First-principles data

At the GGA-PBEsol level, MgAgAs in F-43m shows an E_f of -0.23 eV/atom.
According to GGA-PBE, LiHg in Pm-3m (on the lattice of LiPb) has a DOS near EF (about ±0.2 eV) of 0.382 states/eV per atom and an average Fermi velocity of 10.38 10⁵ m/s.